DFT results

LDA run on Li4TiS4 [I-42m] finished: volume of the unit cell = 344.2 Å³, number of atoms in the cell = 18
HISS run on YNiCu [P-6m2] finished: unit cell volume = 53.38 Å³, number of atoms in the cell = 3
PBE+D3(BJ) run on W2NbS4Se2 [Cm] finished: conventional cell volume (18 atoms) = 331.0 Å³
PBEsol run on Tl3Rb2KI6 [C2/m] (remark: doubtful: it relaxed to a cell whose proportions differ from the given one's by over 8%) finished: unit cell volume (24 atoms) = 1053 Å³